[RPBE] PbSr₆GeO₂ (101̄4) surface (R32): adsorption energy of N by RPBE = 0.26 eV
[RPBE] TcU₂ (010) surface (Cmmm): adsorption energy of N by RPBE = -1.31 eV